First-principles data

r²SCAN predicts that Ce3 Cu4 Sn4 [Immm] has an E_hull of 0.0 meV/atom, an atomization energy per atom of 4.22 eV atom⁻¹, an electronic density of states at the Fermi level N(EF) of 0.37 per eV per atom, a Sommerfeld parameter γ from the bare DOS at EF of 9.6 mJ/(mol K²), a theoretical density of 7.84 g/cm3 and a ΔEf with SOC of -0.537 eV atom⁻¹.